First-principles data

At the r²SCAN level, co-substituted Cu₆Sn₅ (Ag on 4/12 Cu sites, In on 5/10 Sn sites) shows a relative volume of formation of -3.48 %, a formation energy (E_form) of -0.0332 eV/atom and a ΔE vs. competing phases of 0.016 eV/atom. According to r²SCAN, Ag9In4 with Ni on 18 of 36 Ag sites (remark: it fails the test of stability) has a relative volume of formation of -9.55 %, a formation energy (E_form) of -0.0353 eV/atom and a ΔE vs. competing phases of 0.102 eV/atom. According to r²SCAN, Ag3Sn with Au on 4 of 18 Ag sites and In on 2 of 6 Sn sites has a relative volume of formation of -5.67 %, a formation energy (E_form) of -0.0667 eV/atom and a ΔE vs. competing phases of 0.026 eV/atom. At the r²SCAN level, Cu3Al with Zn on 3 of 6 Al sites shows a relative volume of formation of -3.27 %, a formation energy (E_form) of -0.138 eV/atom and a ΔE vs. competing phases of -0.0099 eV/atom.